With EAM (force field), we obtain for CoAuCu (P3m1, #156) a volume of the unit cell (3 atoms) of 40.80 Å³ and a volume per atom of 13.60 Å³.
With MACE-MPA-0 (machine-learned potential), we obtain for Ta8CoSi3 (P422) a unit-cell volume (Z = 1) of 192.1 Å³.
With r2SCAN, we obtain for AgO (P42/mmc) a cell volume of 58.08 Å³ and a number of formula units Z of 2.
With MACE-MPA-0+D3(BJ) (machine-learned potential), we obtain for C₁₈H₁₀Cl₂O₂Se₂ (P-1, #2) a volume of the unit cell of 407.8 Å³ and a number of formula units Z of 1.
Calculations on LaAgIn2Al (I-4m2) with PBEsol yield a unit cell volume of 234.0 Å³ and a number of formula units Z of 2.
With MACE-MPA-0 (machine-learned potential), we obtain for MgRh₃In₂ (P-3m1, #164) a volume of the conventional unit cell (Z = 1) of 99.00 Å³.
Calculations on V₄CrW (P2/m, #10) with HSE06 yield a volume of the conventional unit cell of 78.95 Å³, a number of formula units Z of 1 and a volume per atom of 13.16 Å³.
With PBE0, we obtain for YAlF6 (P4122) a cell volume (32 atoms) of 619.8 Å³ and a volume per atom of 19.37 Å³.
With r2SCAN, we obtain for Ga4AlSb5 (Imm2) a conventional cell volume of 579.4 Å³ and a number of formula units Z of 2.
Calculations on Ca₄TiN₄ (P-1, #2) with PBEsol yield a unit cell volume (Z = 2) of 276.2 Å³.
Calculations on Pu₂O₂ICl (P4mm, #99) with r2SCAN (remark: doubtful: the cell isn't fully relaxed) yield a unit-cell volume of 131.3 Å³ and a number of formula units Z of 1.
With LDA, we obtain for NbMo5 (Cmmm) a unit cell volume (Z = 2) of 184.2 Å³ and a volume per atom of 15.35 Å³.
With PBEsol, we obtain for Pd₃Mg (R-3m, #166) a volume of the unit cell (hexagonal axes) of 178.8 Å³ and a number of formula units Z of 3.
Calculations on Zr₄InAl (P-6m2, #187) with r2SCAN+SOC yield a volume of the unit cell of 128.9 Å³ and a number of formula units Z of 1.
Calculations on Ba₂InO₃F (P4/nmm, #129) with PBEsol yield a volume of the unit cell of 238.6 Å³ and a number of atoms in the cell of 14.
With LDA, we obtain for Ge₂SSe (P2₁/m, #11) a volume of the unit cell of 160.8 Å³ and a number of formula units Z of 2.
With PBE+D3(BJ), we obtain for monoclinic GaTe (C2/m) a volume of the conventional unit cell (24 atoms) of 711.0 Å³.
Calculations on HfW2C2 (Immm) with HSE12s+SOC yield a cell volume (Z = 2) of 129.4 Å³ and a volume per atom of 12.94 Å³.
Calculations on Ta₃W (Pm-3n, #223) with PET-MAD-S 1.6 (machine-learned potential) yield a conventional cell volume (8 atoms) of 141.1 Å³.
With PET-OMat-S (machine-learned potential), we obtain for CoPb₂TeO₆ (Fm-3m, #225) (remark: not the ground state) a cell volume V of 531.5 Å³, a number of formula units Z of 4 and a volume per atom of 13.29 Å³.
With WC, we obtain for Ba₂CaO₃ (Immm, #71) a unit cell volume (Z = 2) of 220.9 Å³.
Calculations on PbSrRu₂O₆ (Imm2, #44) with PBEsol yield a unit cell volume (20 atoms) of 240.5 Å³.
Calculations on Cd₂SSe (R3m, #160) with r2SCAN yield a conventional cell volume (hexagonal axes) of 325.7 Å³, a number of formula units Z of 3 and a volume per atom of 27.14 Å³.
Calculations on MgCd2HgSe4 (Pmm2) with LDA yield a unit cell volume (8 atoms) of 218.0 Å³.